Crystal	Space group	Method	Result
Br2 Cl2 In2 Sn1	C2/m, no. 12	rVV10	mean distance d_avg of the 6 nearest atoms from the Sn site 2.908 Å
Cl8 Co2 Pb1 Rb1	R-3, no. 148	r²SCAN+U+rVV10	principal EFG component Vzz at the Co site 1.82 ×10²¹ V/m²; electric field gradient asymmetry η at the cobalt nucleus 0.00; abs(CQ) for Co 18.5 MHz; frequency of the uppermost Co NQR line 3.97 MHz